Simulation summary

Compound	Symmetry	Functional	Volume [Å³/atom]
Nb3W	Pm-3n, cubic	r2SCAN+SOC	17.8